First-principles data

PtRhBa2N in P4/mmm
functional: r2SCAN+rVV10
magnetic moment per atom: 0.0 μB per atom